{"compound": "Mn3Co", "space_group": "I4/mmm", "method": "r2SCAN meta-GGA", "site moments (Co) [μB]": 1.60}
{"compound": "La2NiRh4As3", "space_group": "P-4m2, #115", "method": "r2SCAN meta-GGA", "site moments (Ni) [μB]": 0.67}
{"compound": "Na6NiO4", "space_group": "Cc, #9", "method": "r2SCAN+U", "site moments (Ni) [μB]": 1.60}
{"compound": "TiMn5Rh6", "space_group": "Cmmm, #65", "method": "r2SCAN meta-GGA", "site moments (Ti) [μB]": -0.23}
{"compound": "Fe2Ni3Pt3", "space_group": "Pmmm", "method": "r2SCAN meta-GGA", "site moments (Fe) [μB]": 3.41}
{"compound": "EuTiO3Cl", "space_group": "C2/m, #12", "method": "r2SCAN meta-GGA", "site moments (Eu) [μB]": 5.92, "site moments (Cl) [μB]": -0.04}
{"compound": "Pb2EuI6", "space_group": "R-3m, #166", "method": "r2SCAN+rVV10", "site moments (Eu) [μB]": 6.93}
{"compound": "K3Sc3UTe8", "space_group": "R-3m", "method": "r2SCAN+rVV10", "site moments (U) [μB]": 2.23}